Simulation summary

Cl1 H1 K2 S1 (space group P2$_1$/m) was studied in DFT-PBEsol, where its lowest optical phonon frequency at Γ (imaginary shown as negative) equals 50.68 cm-1, its average ε$_∞$ equals 2.643 and its directionally averaged long-wavelength refractive index equals 1.626. Within DFT (r2SCAN), Mg1 O2 Sr1 (space group P3$_1$21) is found to have an enthalpy of formation of -2.85 eV atom⁻¹. Within HSE06 + spin-orbit coupling, hole carriers in Cd1 Hg1 S1 Se1 (space group R3m) is found to have a Seebeck coefficient α for a doping density of 1e+18/cm³ at 900 K of 89 μV K⁻¹, a Seebeck coefficient α for a doping density of 1e+19/cm³ at 900 K of 421 μV K⁻¹, a Seebeck coefficient α for a doping density of 1e+20/cm³ at 900 K of 251 μV K⁻¹ and a Seebeck coefficient α for a doping density of 1e+21/cm³ at 900 K of 111 μV K⁻¹. Within r2SCAN+rVV10, Ba1 Ni1 Sr3 (space group I4mm) is found to have a lightness in the CIE L*a*b* color space of 81, a CIELAB a* of -2, a CIELAB yellow-blue coordinate b* of 4 and a C*$_{ab}$ of 4.